We ran r2SCAN+rVV10 on BaSr2Br6 [I4/mmm] and found that its volume of the conventional unit cell is 623.7 Å³ and its number of formula units Z is 2. We ran DFT-PBEsol on Ba2TlPCl2 [P-6m2] and found that its volume of the conventional unit cell is 200.9 Å³, its number of formula units Z is 1 and its volume per atom is 33.48 Å³. We ran PET-OMAD-S+D3(BJ) (machine-learned potential) on O2 Se1 [Fdd2, No. 43] and found that its volume of the conventional unit cell (Z = 8) is 316.6 Å³ and its volume per atom is 13.19 Å³. When Mg2LaS3 [P-3m1] is calculated with DFT-r2SCAN, the volume of the conventional unit cell (6 atoms) is 121.6 Å³. When Co16 Ge1 Ru47 [Cm, No. 8] is calculated with DFT-r2SCAN, the volume of the conventional unit cell (Z = 2) is 1636 Å³. We ran DFT-r2SCAN on B2 Fe2 Ta1 [Pmc2<sub>1</sub>, No. 26] and found that its volume of the conventional unit cell (Z = 2) is 100.3 Å³. We ran PET-OMat-S (machine-learned potential) on ordered Hf<sub>0.5</sub>Ti<sub>0.5</sub>TaSi<sub>4</sub> [P2, No. 3] and found that its volume of the conventional unit cell (12 atoms) is 179.3 Å³. We ran r2SCAN+rVV10 on Bi2 Pb1 Se4 [R3m, No. 160] and found that its volume of the conventional unit cell (hexagonal axes, Z = 3) is 614.5 Å³. When Ca1 In3 N4 [P-43m, No. 215] is calculated with r2SCAN+rVV10, the volume of the conventional unit cell is 130.1 Å³ and the number of atoms in the cell is 8. When Hf1 O8 Si3 [Immm, No. 71] is calculated with MACE-MPA-0 (machine-learned potential), the volume of the conventional unit cell (24 atoms) is 219.9 Å³. We ran r2SCAN+D4 on pilsenite (Bi<sub>4</sub>Te<sub>3</sub>) and found that its volume of the conventional unit cell (hexagonal axes, 21 atoms) is 734.4 Å³. We ran DFT-HSE06 on B1 Cu2 Ga1 S4 [I-4, No. 82] and found that its volume of the conventional unit cell is 263.8 Å³ and its number of atoms in the cell is 16. When vacancy-ordered double perovskite Cs<sub>2</sub>PtI<sub>6</sub> is calculated with r2SCAN+rVV10, the volume of the conventional unit cell is 1454 Å³ and the number of formula units Z is 4. We ran PET-MAD-S 1.6 (machine-learned potential) on Ge1 Mo1 O2 [R-3m, No. 166] and found that its volume of the conventional unit cell (hexagonal axes) is 140.6 Å³ and its number of formula units Z is 3. When Ba3Sr3Mg3Zn2HgN3 [Pmmm] is calculated with BEEF-vdW, the volume of the conventional unit cell is 402.8 Å³ and the number of formula units Z is 1. When Hf1 Ir1 Pd1 [Cmcm, No. 63] is calculated with OFR2, the volume of the conventional unit cell is 198.9 Å³ and the number of formula units Z is 4. We ran DFT-r2SCAN on Au3 La1 Ni2 [P6/mmm, No. 191] and found that its volume of the conventional unit cell is 108.6 Å³ and its number of atoms in the cell is 6. When Al8 Cu1 Rh2 [C2/m, No. 12] is calculated with AM05, the volume of the conventional unit cell is 328.2 Å³ and the number of formula units Z is 2. We ran DFT (LDA) on In1 N2 Sc1 [P3m1, No. 156] and found that its volume of the conventional unit cell is 58.02 Å³ and its number of formula units Z is 1. We ran DFT-r2SCAN on Cu2 Ge1 Se2 Te1 [Imm2, No. 44] and found that its volume of the conventional unit cell (Z = 2) is 279.6 Å³. When Ga1 Ni1 Pd1 Sr1 [R3m, No. 160] is calculated with DFT-r2SCAN, the volume of the conventional unit cell (hexagonal axes, 12 atoms) is 250.0 Å³. We ran DFT-r2SCAN on F1 O4 Tm3 [C2/c, No. 15] and found that its volume of the conventional unit cell (128 atoms) is 1713 Å³. When Rh5 Zn1 [Cmmm, No. 65] is calculated with DFT-PBEsol, the volume of the conventional unit cell is 161.9 Å³ and the number of formula units Z is 2. We ran DFT-PBEsol on Cd1 Se3 Zn2 [Cc, No. 9] and found that its volume of the conventional unit cell (Z = 4) is 578.6 Å³.